DFT results

compound	space group	case	functional	result
C40 Si₂Ti	P6₂22	-	isotropic Eliashberg theory in r2SCAN	T_c (isotropic Migdal–Eliashberg) 0.1 K
N₅Zr₆	P4/mmm	-	isotropic Eliashberg theory in r2SCAN	T_c (isotropic Migdal–Eliashberg) 20.7 K
Al₃Ca	R3̄m	spin-orbit: if heavy	isotropic Eliashberg theory in r2SCAN	T_c (isotropic Migdal–Eliashberg) 1.2 K
Zr2Nb3C4O	R-3m	-	isotropic Eliashberg theory in r2SCAN	T_c (isotropic Migdal–Eliashberg) 16.4 K
LuOsSi3	I4mm	spin-orbit: if heavy	Eliashberg theory (on r2SCAN's linear response, with PBEsol's spin-orbit correction)	T_c (isotropic Migdal–Eliashberg) 4.6 K; anisotropic Migdal–Eliashberg critical temperature T_c (r²SCAN, SOC-corrected where applicable) 5.0 K; λ_e-ph 0.69; logarithmic moment ω_log of the Eliashberg spectral function at the r2SCAN level, after any spin-orbit correction 17.2 meV; electronic heat capacity coefficient calculated with r2SCAN, after any correction for spin-orbit interaction 7.46 mJ/(mol K²); defect-free London length λ_L calculated with r2SCAN, including the spin-orbit correction if any 59 nm